Computed values

Formula & Space group & Method & Result \\
\hline
cubic TlMnCl$_3$ & - & optB88-vdW & conventional cell volume (5 atoms) 124.0 Å³; volume per atom 24.81 Å³ \\
ordered Sn$_{0.25}$Ge$_{0.5}$Si$_{0.25}$ & C2/c & r2SCAN & volume of the unit cell 792.3 Å³; number of atoms in the cell 32 \\